Computed values

formula  symmetry  functional  result
rubidium mercury sulfide Rb<sub>2</sub>HgS<sub>2</sub>  #139  DFT-r2SCAN  unit cell volume 380.2 Å³; number of atoms in the cell 10; volume per atom 38.02 Å³
gallium aluminum phosphide GaAl<sub>4</sub>P<sub>5</sub>  #82  DFT-r2SCAN  volume of the unit cell 408.8 Å³; number of atoms in the cell 20; volume per atom 20.44 Å³